Computed values

DFT (PBEsol) run on Zn2SeTe (space group R3m) finished: unit-cell volume (hexagonal axes) = 301.3 Å³, number of atoms in the cell = 12
DFT-LDA run on Mn6AgZnN2 (space group P4/mmm) finished: unit-cell volume = 104.6 Å³, number of atoms in the cell = 10, volume per atom = 10.46 Å³
r²SCAN+U run on Cs3NaFe12O20 (space group Fm-3) finished: unit-cell volume (144 atoms) = 2369 Å³
r²SCAN+rVV10 run on Cl5 Cs3 Tl2 (space group P-1) finished: unit-cell volume (Z = 2) = 635.6 Å³, volume per atom = 31.78 Å³
DFT (PBEsol) run on Cu1 V7 (space group I4/mmm) finished: unit-cell volume = 204.6 Å³, number of formula units Z = 2
r2SCAN meta-GGA run on Sn3CSi2 (space group Imm2) finished: unit-cell volume (12 atoms) = 292.2 Å³
SevenNet-l3i5 (machine-learned potential) run on Al2 Co1 Y1 (space group Cmcm) finished: unit-cell volume = 284.2 Å³, number of atoms in the cell = 16
DFT (PBE) run on Cl2 Eu9 N2 O6 (space group R-3m) finished: unit-cell volume (hexagonal axes) = 1057 Å³, number of formula units Z = 3
r2SCAN meta-GGA run on Mg1 P4 Rh6 (space group P-6m2) finished: unit-cell volume = 151.0 Å³, number of formula units Z = 1
r2SCAN meta-GGA run on Al1 Ga3 Se6 (space group Cm) finished: unit-cell volume = 561.6 Å³, number of formula units Z = 2
SevenNet-0+D3(BJ) (machine-learned potential) run on Al3 Ga3 N2 P4 (space group Cm) finished: unit-cell volume (24 atoms) = 414.2 Å³
r²SCAN+U run on Ge1 Mn3 O12 Pr4 (space group P-1) finished: unit-cell volume = 242.8 Å³, number of atoms in the cell = 20